Compound  Symmetry  Case  Method  Remark  Result
Ag2HfO8P2  No. 147  mobile holes (h⁺)  r2SCAN + spin-orbit coupling  The holes are so heavy that they may hop rather than move in bands, which the calculation assumes  Seebeck coefficient S at T = 600 K and doping concentration 1e+18 cm⁻³ 845 uV/K; Seebeck coefficient S at T = 600 K and doping concentration 1e+19 cm⁻³ 646 uV/K; Seebeck coefficient S at T = 600 K and doping concentration 1e+20 cm⁻³ 448 uV/K; Seebeck coefficient S at T = 600 K and doping concentration 1e+21 cm⁻³ 248 uV/K
Bi2Ge3Te6  No. 166  mobile holes (h⁺)  HSE06 + spin-orbit coupling  -  Seebeck coefficient S at T = 600 K and doping concentration 1e+18 cm⁻³ 168 uV/K; Seebeck coefficient S at T = 600 K and doping concentration 1e+19 cm⁻³ 310 uV/K; Seebeck coefficient S at T = 600 K and doping concentration 1e+20 cm⁻³ 240 uV/K
AlSe2Tl  No. 140  mobile holes (h⁺)  r2SCAN + spin-orbit coupling  The undoped crystal's own electrons and holes change the coefficient by 10 μV/K or more up to 10¹⁸ per cm³ at 600 K and up to 10¹⁹ at 900 K, and the second set's often at heavier doping and lower temperature too. Those values hang on the gap, and on giving electrons and holes the same relaxation time. r2SCAN usually makes a gap too narrow. HSE06 gives these bands a gap of 0.79 eV  Seebeck coefficient S at T = 600 K and doping concentration 1e+18 cm⁻³ 571 uV/K; Seebeck coefficient S at T = 600 K and doping concentration 1e+19 cm⁻³ 393 uV/K; Seebeck coefficient S at T = 600 K and doping concentration 1e+20 cm⁻³ 199 uV/K; Seebeck coefficient S at T = 600 K and doping concentration 1e+21 cm⁻³ 51 uV/K
P3Sr  No. 12  electron carriers  r2SCAN + spin-orbit coupling  The undoped crystal's own electrons and holes change the coefficient by 10 μV/K or more up to 10¹⁹ per cm³ at 300 K, up to 10¹⁹ at 600 K and up to 10²⁰ at 900 K, and the second set's often at heavier doping and lower temperature too. Those values, of which some even have their sign reversed, hang on the gap, and on giving electrons and holes the same relaxation time. r2SCAN can close a real gap. HSE06 gives these bands a gap of 0.31 eV  Seebeck coefficient S at T = 600 K and doping concentration 1e+18 cm⁻³ 21 uV/K; Seebeck coefficient S at T = 600 K and doping concentration 1e+19 cm⁻³ -41 uV/K; Seebeck coefficient S at T = 600 K and doping concentration 1e+20 cm⁻³ -113 uV/K
AgBa2O4Sc  No. 123  mobile holes (h⁺)  r2SCAN + spin-orbit coupling  -  Seebeck coefficient S at T = 600 K and doping concentration 1e+18 cm⁻³ 723 uV/K; Seebeck coefficient S at T = 600 K and doping concentration 1e+19 cm⁻³ 526 uV/K; Seebeck coefficient S at T = 600 K and doping concentration 1e+20 cm⁻³ 338 uV/K; Seebeck coefficient S at T = 600 K and doping concentration 1e+21 cm⁻³ 188 uV/K
Zn3(BO3)(PO4)  Cm  holes  r2SCAN + spin-orbit coupling  -  Seebeck coefficient S at T = 600 K and doping concentration 1e+18 cm⁻³ 754 uV/K; Seebeck coefficient S at T = 600 K and doping concentration 1e+19 cm⁻³ 555 uV/K; Seebeck coefficient S at T = 600 K and doping concentration 1e+20 cm⁻³ 357 uV/K; Seebeck coefficient S at T = 600 K and doping concentration 1e+21 cm⁻³ 160 uV/K
ferroelectric LiNbO3  -  electron carriers  r2SCAN + spin-orbit coupling  -  Seebeck coefficient S at T = 600 K and doping concentration 1e+18 cm⁻³ -820 uV/K; Seebeck coefficient S at T = 600 K and doping concentration 1e+19 cm⁻³ -622 uV/K; Seebeck coefficient S at T = 600 K and doping concentration 1e+20 cm⁻³ -424 uV/K; Seebeck coefficient S at T = 600 K and doping concentration 1e+21 cm⁻³ -229 uV/K
Al2BiSe4  No. 126  mobile holes (h⁺)  HSE06 + spin-orbit coupling  -  Seebeck coefficient S at T = 600 K and doping concentration 1e+18 cm⁻³ 766 uV/K; Seebeck coefficient S at T = 600 K and doping concentration 1e+19 cm⁻³ 568 uV/K; Seebeck coefficient S at T = 600 K and doping concentration 1e+20 cm⁻³ 370 uV/K; Seebeck coefficient S at T = 600 K and doping concentration 1e+21 cm⁻³ 172 uV/K
T2-Al2C2Mg  -  mobile holes (h⁺)  HSE06 + spin-orbit coupling  -  Seebeck coefficient S at T = 600 K and doping concentration 1e+18 cm⁻³ 666 uV/K; Seebeck coefficient S at T = 600 K and doping concentration 1e+19 cm⁻³ 468 uV/K; Seebeck coefficient S at T = 600 K and doping concentration 1e+20 cm⁻³ 270 uV/K; Seebeck coefficient S at T = 600 K and doping concentration 1e+21 cm⁻³ 83 uV/K
BiSbF8  P21/m  holes  HSE06 + spin-orbit coupling  -  Seebeck coefficient S at T = 600 K and doping concentration 1e+18 cm⁻³ 766 uV/K; Seebeck coefficient S at T = 600 K and doping concentration 1e+19 cm⁻³ 568 uV/K; Seebeck coefficient S at T = 600 K and doping concentration 1e+20 cm⁻³ 370 uV/K; Seebeck coefficient S at T = 600 K and doping concentration 1e+21 cm⁻³ 173 uV/K
Ba2CaS4Sn  No. 10  mobile holes (h⁺)  r2SCAN + spin-orbit coupling  -  Seebeck coefficient S at T = 600 K and doping concentration 1e+18 cm⁻³ 665 uV/K; Seebeck coefficient S at T = 600 K and doping concentration 1e+19 cm⁻³ 469 uV/K; Seebeck coefficient S at T = 600 K and doping concentration 1e+20 cm⁻³ 284 uV/K; Seebeck coefficient S at T = 600 K and doping concentration 1e+21 cm⁻³ 130 uV/K
cubic perovskite CsF3Yb  -  mobile holes (h⁺)  r2SCAN + spin-orbit coupling  The undoped crystal's own electrons and holes change the coefficient by 10 μV/K or more up to 10²¹ per cm³ at 300 K, up to 10²¹ at 600 K and up to 10²¹ at 900 K, and the second set's often at heavier doping and lower temperature too. Those values, of which some even have their sign reversed, hang on the gap, and on giving electrons and holes the same relaxation time. r2SCAN can close a real gap. HSE06 gives these bands a gap of 1.18 eV; The holes are so heavy that they may hop rather than move in bands, which the calculation assumes  Seebeck coefficient S at T = 600 K and doping concentration 1e+18 cm⁻³ -35 uV/K; Seebeck coefficient S at T = 600 K and doping concentration 1e+19 cm⁻³ -35 uV/K; Seebeck coefficient S at T = 600 K and doping concentration 1e+20 cm⁻³ -36 uV/K; Seebeck coefficient S at T = 600 K and doping concentration 1e+21 cm⁻³ -41 uV/K
NaBeSb  P63/mmc  holes  r2SCAN + spin-orbit coupling  The undoped crystal's own electrons and holes change the coefficient by 10 μV/K or more up to 10¹⁸ per cm³ at 900 K, and the second set's often at heavier doping and lower temperature too. Those values hang on the gap, and on giving electrons and holes the same relaxation time. r2SCAN usually makes a gap too narrow. HSE06 gives these bands a gap of 1.27 eV  Seebeck coefficient S at T = 600 K and doping concentration 1e+18 cm⁻³ 520 uV/K; Seebeck coefficient S at T = 600 K and doping concentration 1e+19 cm⁻³ 324 uV/K; Seebeck coefficient S at T = 600 K and doping concentration 1e+20 cm⁻³ 151 uV/K; Seebeck coefficient S at T = 600 K and doping concentration 1e+21 cm⁻³ 58 uV/K
Ag3PSe4  No. 31  mobile holes (h⁺)  r2SCAN + spin-orbit coupling  The undoped crystal's own electrons and holes change the coefficient by 10 μV/K or more up to 10¹⁹ per cm³ at 900 K, and the second set's often at heavier doping and lower temperature too. Those values hang on the gap, and on giving electrons and holes the same relaxation time. r2SCAN usually makes a gap too narrow. HSE06 gives these bands a gap of 1.40 eV  Seebeck coefficient S at T = 600 K and doping concentration 1e+18 cm⁻³ 693 uV/K; Seebeck coefficient S at T = 600 K and doping concentration 1e+19 cm⁻³ 497 uV/K; Seebeck coefficient S at T = 600 K and doping concentration 1e+20 cm⁻³ 301 uV/K; Seebeck coefficient S at T = 600 K and doping concentration 1e+21 cm⁻³ 119 uV/K
Sc2O2(SeO3)  P21/c  electrons  HSE06 + spin-orbit coupling  -  Seebeck coefficient S at T = 600 K and doping concentration 1e+18 cm⁻³ -664 uV/K; Seebeck coefficient S at T = 600 K and doping concentration 1e+19 cm⁻³ -466 uV/K; Seebeck coefficient S at T = 600 K and doping concentration 1e+20 cm⁻³ -271 uV/K; Seebeck coefficient S at T = 600 K and doping concentration 1e+21 cm⁻³ -97 uV/K
GeO6Ta2  No. 9  mobile holes (h⁺)  HSE06 + spin-orbit coupling  -  Seebeck coefficient S at T = 600 K and doping concentration 1e+18 cm⁻³ 710 uV/K; Seebeck coefficient S at T = 600 K and doping concentration 1e+19 cm⁻³ 511 uV/K; Seebeck coefficient S at T = 600 K and doping concentration 1e+20 cm⁻³ 314 uV/K; Seebeck coefficient S at T = 600 K and doping concentration 1e+21 cm⁻³ 126 uV/K
AgNb3O8  No. 72  mobile holes (h⁺)  HSE06 + spin-orbit coupling  -  Seebeck coefficient S at T = 600 K and doping concentration 1e+18 cm⁻³ 798 uV/K; Seebeck coefficient S at T = 600 K and doping concentration 1e+19 cm⁻³ 599 uV/K; Seebeck coefficient S at T = 600 K and doping concentration 1e+20 cm⁻³ 401 uV/K; Seebeck coefficient S at T = 600 K and doping concentration 1e+21 cm⁻³ 203 uV/K
OSn  No. 64  electron carriers  r2SCAN + spin-orbit coupling  -  Seebeck coefficient S at T = 600 K and doping concentration 1e+18 cm⁻³ -575 uV/K; Seebeck coefficient S at T = 600 K and doping concentration 1e+19 cm⁻³ -378 uV/K; Seebeck coefficient S at T = 600 K and doping concentration 1e+20 cm⁻³ -191 uV/K; Seebeck coefficient S at T = 600 K and doping concentration 1e+21 cm⁻³ -66 uV/K
GeSe5Sn4  No. 79  electron carriers  HSE06 + spin-orbit coupling  -  Seebeck coefficient S at T = 600 K and doping concentration 1e+18 cm⁻³ -153 uV/K; Seebeck coefficient S at T = 600 K and doping concentration 1e+19 cm⁻³ -303 uV/K; Seebeck coefficient S at T = 600 K and doping concentration 1e+20 cm⁻³ -146 uV/K; Seebeck coefficient S at T = 600 K and doping concentration 1e+21 cm⁻³ -52 uV/K
S3Sn2  No. 11  mobile holes (h⁺)  r2SCAN + spin-orbit coupling  The undoped crystal's own electrons and holes change the coefficient by 10 μV/K or more up to 10¹⁸ per cm³ at 600 K and up to 10¹⁹ at 900 K, and the second set's often at heavier doping and lower temperature too. Those values, of which some even have their sign reversed, hang on the gap, and on giving electrons and holes the same relaxation time. r2SCAN usually makes a gap too narrow. HSE06 gives these bands a gap of 0.95 eV  Seebeck coefficient S at T = 600 K and doping concentration 1e+18 cm⁻³ 452 uV/K; Seebeck coefficient S at T = 600 K and doping concentration 1e+19 cm⁻³ 358 uV/K; Seebeck coefficient S at T = 600 K and doping concentration 1e+20 cm⁻³ 181 uV/K; Seebeck coefficient S at T = 600 K and doping concentration 1e+21 cm⁻³ 69 uV/K
CaZr4O9  C2/m  holes  HSE06 + spin-orbit coupling  -  Seebeck coefficient S at T = 600 K and doping concentration 1e+18 cm⁻³ 725 uV/K; Seebeck coefficient S at T = 600 K and doping concentration 1e+19 cm⁻³ 527 uV/K; Seebeck coefficient S at T = 600 K and doping concentration 1e+20 cm⁻³ 334 uV/K; Seebeck coefficient S at T = 600 K and doping concentration 1e+21 cm⁻³ 175 uV/K
FH3KO4P  No. 14  mobile holes (h⁺)  r2SCAN + spin-orbit coupling  The holes are so heavy that they may hop rather than move in bands, which the calculation assumes  Seebeck coefficient S at T = 600 K and doping concentration 1e+18 cm⁻³ 862 uV/K; Seebeck coefficient S at T = 600 K and doping concentration 1e+19 cm⁻³ 663 uV/K; Seebeck coefficient S at T = 600 K and doping concentration 1e+20 cm⁻³ 465 uV/K; Seebeck coefficient S at T = 600 K and doping concentration 1e+21 cm⁻³ 264 uV/K
Ag3S4Sb  No. 31  mobile holes (h⁺)  HSE06 + spin-orbit coupling  -  Seebeck coefficient S at T = 600 K and doping concentration 1e+18 cm⁻³ 646 uV/K; Seebeck coefficient S at T = 600 K and doping concentration 1e+19 cm⁻³ 450 uV/K; Seebeck coefficient S at T = 600 K and doping concentration 1e+20 cm⁻³ 267 uV/K; Seebeck coefficient S at T = 600 K and doping concentration 1e+21 cm⁻³ 126 uV/K
stannite CdCu2SiTe4  No. 121  electron carriers  HSE06 + spin-orbit coupling  -  Seebeck coefficient S at T = 600 K and doping concentration 1e+18 cm⁻³ -486 uV/K; Seebeck coefficient S at T = 600 K and doping concentration 1e+19 cm⁻³ -291 uV/K; Seebeck coefficient S at T = 600 K and doping concentration 1e+20 cm⁻³ -123 uV/K; Seebeck coefficient S at T = 600 K and doping concentration 1e+21 cm⁻³ -44 uV/K
CaMo2O7  No. 4  electron carriers  HSE06 + spin-orbit coupling  The electrons are so heavy that they may hop rather than move in bands, which the calculation assumes  Seebeck coefficient S at T = 600 K and doping concentration 1e+18 cm⁻³ -792 uV/K; Seebeck coefficient S at T = 600 K and doping concentration 1e+19 cm⁻³ -593 uV/K; Seebeck coefficient S at T = 600 K and doping concentration 1e+20 cm⁻³ -395 uV/K; Seebeck coefficient S at T = 600 K and doping concentration 1e+21 cm⁻³ -195 uV/K
As4GeSnZn2  No. 82  mobile holes (h⁺)  r2SCAN + spin-orbit coupling  The undoped crystal's own electrons and holes change the coefficient by 10 μV/K or more up to 10¹⁸ per cm³ at 600 K and up to 10¹⁹ at 900 K, and the second set's often at heavier doping and lower temperature too. Those values, of which some even have their sign reversed, hang on the gap, and on giving electrons and holes the same relaxation time. r2SCAN usually makes a gap too narrow. HSE06 gives these bands a gap of 0.82 eV  Seebeck coefficient S at T = 600 K and doping concentration 1e+18 cm⁻³ 428 uV/K; Seebeck coefficient S at T = 600 K and doping concentration 1e+19 cm⁻³ 356 uV/K; Seebeck coefficient S at T = 600 K and doping concentration 1e+20 cm⁻³ 184 uV/K; Seebeck coefficient S at T = 600 K and doping concentration 1e+21 cm⁻³ 75 uV/K
CsPdCl3  Ibam  holes  HSE06 + spin-orbit coupling  The holes are so heavy that they may hop rather than move in bands, which the calculation assumes  Seebeck coefficient S at T = 600 K and doping concentration 1e+18 cm⁻³ 770 uV/K; Seebeck coefficient S at T = 600 K and doping concentration 1e+19 cm⁻³ 571 uV/K; Seebeck coefficient S at T = 600 K and doping concentration 1e+20 cm⁻³ 373 uV/K; Seebeck coefficient S at T = 600 K and doping concentration 1e+21 cm⁻³ 178 uV/K
Hg2O4S  No. 13  electron carriers  HSE06 + spin-orbit coupling  -  Seebeck coefficient S at T = 600 K and doping concentration 1e+18 cm⁻³ -479 uV/K; Seebeck coefficient S at T = 600 K and doping concentration 1e+19 cm⁻³ -284 uV/K; Seebeck coefficient S at T = 600 K and doping concentration 1e+20 cm⁻³ -114 uV/K
IKNiO6  No. 149  mobile holes (h⁺)  r2SCAN + spin-orbit coupling  The holes are so heavy that they may hop rather than move in bands, which the calculation assumes  Seebeck coefficient S at T = 600 K and doping concentration 1e+18 cm⁻³ 798 uV/K; Seebeck coefficient S at T = 600 K and doping concentration 1e+19 cm⁻³ 600 uV/K; Seebeck coefficient S at T = 600 K and doping concentration 1e+20 cm⁻³ 402 uV/K; Seebeck coefficient S at T = 600 K and doping concentration 1e+21 cm⁻³ 206 uV/K
SrNb2V2O11  Cm  electrons  r2SCAN + spin-orbit coupling  -  Seebeck coefficient S at T = 600 K and doping concentration 1e+18 cm⁻³ -683 uV/K; Seebeck coefficient S at T = 600 K and doping concentration 1e+19 cm⁻³ -485 uV/K; Seebeck coefficient S at T = 600 K and doping concentration 1e+20 cm⁻³ -297 uV/K; Seebeck coefficient S at T = 600 K and doping concentration 1e+21 cm⁻³ -150 uV/K
Nb3S5  No. 1  electron carriers  HSE06 + spin-orbit coupling  -  Seebeck coefficient S at T = 600 K and doping concentration 1e+18 cm⁻³ 50 uV/K; Seebeck coefficient S at T = 600 K and doping concentration 1e+19 cm⁻³ 48 uV/K; Seebeck coefficient S at T = 600 K and doping concentration 1e+20 cm⁻³ 30 uV/K; Seebeck coefficient S at T = 600 K and doping concentration 1e+21 cm⁻³ -38 uV/K
Ta3O6N  Cm  electrons  r2SCAN + spin-orbit coupling  -  Seebeck coefficient S at T = 600 K and doping concentration 1e+18 cm⁻³ -592 uV/K; Seebeck coefficient S at T = 600 K and doping concentration 1e+19 cm⁻³ -394 uV/K; Seebeck coefficient S at T = 600 K and doping concentration 1e+20 cm⁻³ -201 uV/K